Calculated properties

Compound  Symmetry  Functional  Result
B20 CoSi  P213  LAK  volume of the unit cell 87.04 Å³; number of formula units Z 4; volume per atom 10.88 Å³
tetragonal intermetallic TaMo$_{2}$  P4/mmm, no. 123  DFT-LDA  volume of the unit cell (6 atoms) 93.76 Å³; volume per atom 15.63 Å³
Y2TeSe  P4mm  LDA+SOC  volume of the unit cell 100.1 Å³; number of formula units Z 1
orthorhombic ZnSiP$_{2}$  Pna2$_{1}$, no. 33  r2SCAN meta-GGA  volume of the unit cell (Z = 4) 303.0 Å³
orthorhombic HgAg$_{2}$GeSe$_{2}$S$_{2}$  Pmn2$_{1}$, no. 31  HSE06 hybrid DFT  volume of the unit cell (16 atoms) 399.5 Å³
tetragonal niobium nickel germanide (NbNi$_{12}$Ge$_{3}$)  P4/mmm, no. 123  r2SCAN meta-GGA  volume of the unit cell (16 atoms) 180.6 Å³
cubic thallium indium bismuth fluoride (Tl$_{2}$InBiF$_{6}$)  Fm$\bar{3}$m, no. 225  PET-OMat-S (machine-learned potential)  volume of the unit cell (40 atoms) 907.1 Å³; volume per atom 22.68 Å³
orthorhombic In$_{3}$AsP$_{2}$  Imm2, no. 44  r2SCAN meta-GGA  volume of the unit cell (Z = 2) 319.6 Å³